Compound  Space group  System  Method  Result
LuSF  R-3m  at 300 K  DFT (r2SCAN)  κ_L ∥ a (within one 100 nm grain) 4.0 W/m-K; lattice thermal conductivity along the b axis within a single 100 nm grain 4.0 W/m-K; κ_L along c in a single 100 nm grain 3.4 W/m-K
EuHfS3  Pnma  at 600 K  DFT (r2SCAN)  κ_L ∥ a (within one 100 nm grain) 1.2 W/m-K; lattice thermal conductivity along the b axis within a single 100 nm grain 1.0 W/m-K; κ_L along c in a single 100 nm grain 1.0 W/m-K
potassium dioxodithiomolybdate  C2/c, no. 15  at 300 K  r2SCAN+rVV10  κ_L ∥ a (within one 100 nm grain) 0.95 W/m-K; lattice thermal conductivity along the b axis within a single 100 nm grain 0.89 W/m-K; κ_L along c in a single 100 nm grain 0.92 W/m-K
Na2Ca3B5O8(SO4)2(OH)2Cl  C2/c, no. 15  at 300 K  DFT (r2SCAN)  lattice thermal conductivity along the b axis within a single 100 nm grain 1.2 W/m-K; κ_L along c in a single 100 nm grain 0.99 W/m-K
NiSb2O6  P42/mnm  at 600 K  r2SCAN+U  κ_L ∥ a (within one 100 nm grain) 8.4 W/m-K; lattice thermal conductivity along the b axis within a single 100 nm grain 8.4 W/m-K; κ_L along c in a single 100 nm grain 9.3 W/m-K
phenakite-type dilithium tetrafluoroberyllate  -  at 600 K  DFT (r2SCAN)  κ_L ∥ a (within one 100 nm grain) 1.8 W/m-K; lattice thermal conductivity along the b axis within a single 100 nm grain 1.8 W/m-K; κ_L along c in a single 100 nm grain 2.2 W/m-K
BaBiAlO4  P21/m, no. 11  at 300 K  DFT (r2SCAN)  κ_L ∥ a (within one 100 nm grain) 0.70 W/m-K; lattice thermal conductivity along the b axis within a single 100 nm grain 1.4 W/m-K; κ_L along c in a single 100 nm grain 0.82 W/m-K
RbBe2(BO3)F2  R32  at 300 K  DFT (r2SCAN)  κ_L ∥ a (within one 100 nm grain) 4.3 W/m-K; lattice thermal conductivity along the b axis within a single 100 nm grain 4.3 W/m-K; κ_L along c in a single 100 nm grain 1.0 W/m-K
BiCuP2Se6  R-3, no. 148  at 300 K  r2SCAN+rVV10  κ_L ∥ a (within one 100 nm grain) 0.94 W/m-K; lattice thermal conductivity along the b axis within a single 100 nm grain 0.94 W/m-K; κ_L along c in a single 100 nm grain 0.37 W/m-K
CuHgInTe3  Cm, no. 8  at 300 K  r2SCAN+rVV10  κ_L ∥ a (within one 100 nm grain) 0.80 W/m-K; lattice thermal conductivity along the b axis within a single 100 nm grain 1.4 W/m-K; κ_L along c in a single 100 nm grain 0.76 W/m-K
Mg2NbN3  C2/c  at 600 K  DFT (r2SCAN)  κ_L ∥ a (within one 100 nm grain) 7.6 W/m-K; lattice thermal conductivity along the b axis within a single 100 nm grain 4.2 W/m-K; κ_L along c in a single 100 nm grain 8.3 W/m-K
Cd2Mn3O8  C2/m, no. 12  at 300 K  r2SCAN+U  κ_L ∥ a (within one 100 nm grain) 4.7 W/m-K; lattice thermal conductivity along the b axis within a single 100 nm grain 6.2 W/m-K; κ_L along c in a single 100 nm grain 7.5 W/m-K
RbCr(SO4)2  P-3  at 600 K  r2SCAN+U  κ_L along c in a single 100 nm grain 0.63 W/m-K
CsB3O5  P212121  at 300 K  DFT (r2SCAN)  κ_L ∥ a (within one 100 nm grain) 0.90 W/m-K; κ_L along c in a single 100 nm grain 1.1 W/m-K
CsTmCoS3  Cmcm, no. 63  at 300 K  r2SCAN+rVV10  κ_L ∥ a (within one 100 nm grain) 3.5 W/m-K; lattice thermal conductivity along the b axis within a single 100 nm grain 0.64 W/m-K; κ_L along c in a single 100 nm grain 1.9 W/m-K
praseodymium oxide iodide  P4/nmm, no. 129  at 300 K  r2SCAN+rVV10  κ_L ∥ a (within one 100 nm grain) 6.5 W/m-K; lattice thermal conductivity along the b axis within a single 100 nm grain 6.5 W/m-K; κ_L along c in a single 100 nm grain 0.74 W/m-K
gadolinium orthothiophosphate  I41/acd, no. 142  at 300 K  DFT (r2SCAN)  κ_L ∥ a (within one 100 nm grain) 1.1 W/m-K; lattice thermal conductivity along the b axis within a single 100 nm grain 1.1 W/m-K; κ_L along c in a single 100 nm grain 1.2 W/m-K
CaGeF  R-3m, no. 166  at 300 K  DFT (r2SCAN)  κ_L ∥ a (within one 100 nm grain) 3.0 W/m-K; lattice thermal conductivity along the b axis within a single 100 nm grain 3.0 W/m-K; κ_L along c in a single 100 nm grain 2.7 W/m-K
BaMg2Se3  Immm, no. 71  at 600 K  r2SCAN+rVV10  κ_L ∥ a (within one 100 nm grain) 1.0 W/m-K; lattice thermal conductivity along the b axis within a single 100 nm grain 1.3 W/m-K; κ_L along c in a single 100 nm grain 0.66 W/m-K
BaY2Ge3O10  P21/m, no. 11  at 300 K  DFT (r2SCAN)  κ_L ∥ a (within one 100 nm grain) 2.5 W/m-K; lattice thermal conductivity along the b axis within a single 100 nm grain 2.0 W/m-K; κ_L along c in a single 100 nm grain 2.4 W/m-K
SrCa2F6  I4/mmm, no. 139  at 600 K  DFT (r2SCAN)  κ_L ∥ a (within one 100 nm grain) 2.8 W/m-K; lattice thermal conductivity along the b axis within a single 100 nm grain 2.8 W/m-K; κ_L along c in a single 100 nm grain 2.0 W/m-K
Ag6CrSiO8  I41/amd, no. 141  at 300 K  DFT (r2SCAN)  κ_L ∥ a (within one 100 nm grain) 0.95 W/m-K; lattice thermal conductivity along the b axis within a single 100 nm grain 0.95 W/m-K; κ_L along c in a single 100 nm grain 1.1 W/m-K
SrMnSi2O6  C2/c, no. 15  at 300 K  r2SCAN+U  κ_L ∥ a (within one 100 nm grain) 2.9 W/m-K; lattice thermal conductivity along the b axis within a single 100 nm grain 2.5 W/m-K; κ_L along c in a single 100 nm grain 4.8 W/m-K
Th2PON  P3m1, no. 156  at 300 K  DFT (r2SCAN)  κ_L ∥ a (within one 100 nm grain) 8.3 W/m-K; lattice thermal conductivity along the b axis within a single 100 nm grain 8.3 W/m-K; κ_L along c in a single 100 nm grain 5.2 W/m-K
YMg2Cr3S8  R-3m, no. 166  at 300 K  DFT (r2SCAN)  κ_L ∥ a (within one 100 nm grain) 5.8 W/m-K; lattice thermal conductivity along the b axis within a single 100 nm grain 5.8 W/m-K; κ_L along c in a single 100 nm grain 6.0 W/m-K
BaBOF3  P21/c, no. 14  at 600 K  DFT (r2SCAN)  κ_L ∥ a (within one 100 nm grain) 0.83 W/m-K; lattice thermal conductivity along the b axis within a single 100 nm grain 0.71 W/m-K; κ_L along c in a single 100 nm grain 2.2 W/m-K
BaYAgTe2Se  Cmcm, no. 63  at 600 K  r2SCAN+rVV10  κ_L ∥ a (within one 100 nm grain) 0.96 W/m-K; lattice thermal conductivity along the b axis within a single 100 nm grain 0.55 W/m-K; κ_L along c in a single 100 nm grain 0.79 W/m-K
MnF4  I41/a  at 600 K  r2SCAN+U  κ_L ∥ a (within one 100 nm grain) 1.7 W/m-K; lattice thermal conductivity along the b axis within a single 100 nm grain 1.7 W/m-K; κ_L along c in a single 100 nm grain 0.58 W/m-K
CuInAl4S8  R3m, no. 160  at 300 K  DFT (r2SCAN)  κ_L ∥ a (within one 100 nm grain) 2.5 W/m-K; lattice thermal conductivity along the b axis within a single 100 nm grain 2.5 W/m-K; κ_L along c in a single 100 nm grain 2.9 W/m-K
NiCoF4  Cmmm, no. 65  at 300 K  r2SCAN+U  κ_L ∥ a (within one 100 nm grain) 7.7 W/m-K; lattice thermal conductivity along the b axis within a single 100 nm grain 7.2 W/m-K; κ_L along c in a single 100 nm grain 14 W/m-K
MgZnTe2  Cm, no. 8  at 300 K  r2SCAN+rVV10  κ_L ∥ a (within one 100 nm grain) 3.8 W/m-K; lattice thermal conductivity along the b axis within a single 100 nm grain 4.6 W/m-K; κ_L along c in a single 100 nm grain 3.6 W/m-K
Ba2Sc2O5  Ima2  at 300 K  DFT (r2SCAN)  κ_L ∥ a (within one 100 nm grain) 1.8 W/m-K; lattice thermal conductivity along the b axis within a single 100 nm grain 2.1 W/m-K; κ_L along c in a single 100 nm grain 2.5 W/m-K